DFT results

We ran r²SCAN+rVV10 on AgHg2InTe4 in I-42m and found that its average phonon frequency of the Ag atoms is 80 cm^-1, its average phonon frequency of the Hg atoms is 58 cm^-1, its average phonon frequency of the In atoms is 114 cm^-1 and its average phonon frequency of the Te atoms is 109 cm^-1.